1. rubidium plutonium selenide (Rb2Pu3Se6) (C2/m, no. 12): r²SCAN+rVV10 electric field gradient Vzz at Rb -4.21 ×10²¹ V/m², (Vxx − Vyy)/Vzz at the Rb site 0.00, unsigned quadrupole coupling constant (QCC) of Rb 13.6 MHz, max. NQR freq. (Rb) 6.79 MHz
2. AgCuOsCl6 (P-31c): r2SCAN meta-GGA electric field gradient Vzz at Cl -14.2 ×10²¹ V/m², (Vxx − Vyy)/Vzz at the Cl site 0.98, unsigned quadrupole coupling constant (QCC) of Cl 28.1 MHz, max. NQR freq. (Cl) 16.1 MHz
3. Y-Sc-Sn compound YScSn2 (Pmc21, no. 26): r2SCAN meta-GGA electric field gradient Vzz at Y -1.21 ×10²¹ V/m², (Vxx − Vyy)/Vzz at the Y site 0.75, electric field gradient Vzz at Sc 0.41 ×10²¹ V/m², (Vxx − Vyy)/Vzz at the Sc site 0.10, unsigned quadrupole coupling constant (QCC) of Sc 2.19 MHz, max. NQR freq. (Sc) 0.468 MHz
4. Ni-Al compound Ni3Al4 (Ia-3d, no. 230): r2SCAN meta-GGA electric field gradient Vzz at Ni -1.36 ×10²¹ V/m², (Vxx − Vyy)/Vzz at the Ni site 0.18, unsigned quadrupole coupling constant (QCC) of Ni 5.34 MHz, max. NQR freq. (Ni) 2.69 MHz
5. Sr-Mg-Pd compound SrMg9Pd3 (C2/m, no. 12): r2SCAN meta-GGA electric field gradient Vzz at Sr 2.62 ×10²¹ V/m², (Vxx − Vyy)/Vzz at the Sr site 0.12, unsigned quadrupole coupling constant (QCC) of Sr 19.3 MHz, max. NQR freq. (Sr) 3.22 MHz
6. HfFeP (Pnma): r2SCAN meta-GGA electric field gradient Vzz at Hf -5.01 ×10²¹ V/m², (Vxx − Vyy)/Vzz at the Hf site 0.48, unsigned quadrupole coupling constant (QCC) of Hf 409 MHz, max. NQR freq. (Hf) 85.5 MHz, electric field gradient Vzz at Fe -0.72 ×10²¹ V/m², (Vxx − Vyy)/Vzz at the Fe site 0.05
7. La-Ni-Cu compound La3NiCu (C2/m, no. 12): r2SCAN meta-GGA electric field gradient Vzz at Ni 6.59 ×10²¹ V/m², (Vxx − Vyy)/Vzz at the Ni site 0.21, unsigned quadrupole coupling constant (QCC) of Ni 25.8 MHz, max. NQR freq. (Ni) 13.0 MHz, electric field gradient Vzz at Cu 5.33 ×10²¹ V/m², (Vxx − Vyy)/Vzz at the Cu site 0.00
8. NbTeSe (P3m1, no. 156): r²SCAN+rVV10 electric field gradient Vzz at Nb -6.86 ×10²¹ V/m², (Vxx − Vyy)/Vzz at the Nb site 0.00, unsigned quadrupole coupling constant (QCC) of Nb 53.1 MHz, max. NQR freq. (Nb) 8.85 MHz, electric field gradient Vzz at Te -16.8 ×10²¹ V/m², (Vxx − Vyy)/Vzz at the Te site 0.00
9. LiSrLaTeO6 (F-43m, no. 216): r2SCAN meta-GGA electric field gradient Vzz at Li 0.00 ×10²¹ V/m², electric field gradient Vzz at Sr 0.00 ×10²¹ V/m², electric field gradient Vzz at La 0.00 ×10²¹ V/m², electric field gradient Vzz at Te 0.00 ×10²¹ V/m², electric field gradient Vzz at O 7.88 ×10²¹ V/m², (Vxx − Vyy)/Vzz at the O site 0.46
10. Y4W2Si3C3 (C2/c, no. 15): r2SCAN meta-GGA electric field gradient Vzz at W 8.93 ×10²¹ V/m², (Vxx − Vyy)/Vzz at the W site 0.82
11. SrBiO2(NO3) (Cm, no. 8): r2SCAN meta-GGA electric field gradient Vzz at Sr -2.75 ×10²¹ V/m², (Vxx − Vyy)/Vzz at the Sr site 0.92, unsigned quadrupole coupling constant (QCC) of Sr 20.3 MHz, max. NQR freq. (Sr) 3.14 MHz, electric field gradient Vzz at Bi -40.9 ×10²¹ V/m², (Vxx − Vyy)/Vzz at the Bi site 0.36
12. C11H13Cl2N3OPt (P-1): r²SCAN+rVV10 electric field gradient Vzz at O -17.6 ×10²¹ V/m², (Vxx − Vyy)/Vzz at the O site 0.20, unsigned quadrupole coupling constant (QCC) of O 10.9 MHz, max. NQR freq. (O) 3.24 MHz